r2SCAN meta-GGA gives BaPd2GaSb (space group P4/nmm) a cell volume (Z = 2) of 229.4 Å³.
r2SCAN meta-GGA gives ZrSnO₄ (space group I4₁/a) a cell volume (Z = 4) of 275.1 Å³.
r²SCAN+rVV10 gives Na₂MgSiS₄ (space group I4̄2m) a cell volume (16 atoms) of 316.6 Å³.
PET-MAD-S 1.6 (machine-learned potential) gives Si₄C₃Sn (space group P3m1) a cell volume of 110.6 Å³, a number of formula units Z of 1 and a volume per atom of 13.83 Å³.
DFT (PBEsol) gives Al₆As₅P (space group Cm) a cell volume of 539.6 Å³ and a number of formula units Z of 2.
r2SCAN meta-GGA predicts that Ac₂AgIrO₈ (space group P1̄) has a cell volume (12 atoms) of 170.6 Å³.
mBEEF gives NaLuRuH6 (space group F-43m) a cell volume (36 atoms) of 324.8 Å³.
TPSS gives zincblende gallium antimonide (space group F4̄3m) a cell volume of 235.3 Å³ and a number of formula units Z of 4.
DFT (PBEsol) gives ordered Hf₀.₂₅Ti₀.₇₅N (space group Pmmm) a cell volume of 79.18 Å³, a number of atoms in the cell of 8 and a volume per atom of 9.897 Å³.
r²SCANh gives CaScAuB₃C₃Bi (space group R3) a cell volume (hexagonal axes) of 477.3 Å³ and a number of atoms in the cell of 30.
HSE06+D3 gives rock-salt NaCl (space group Fm-3m) a cell volume of 168.0 Å³, a number of formula units Z of 4 and a volume per atom of 21.00 Å³.
DFT (PBEsol) predicts that Ag3ZnIn3 (space group P63/mmc) has a cell volume of 277.7 Å³ and a number of atoms in the cell of 14.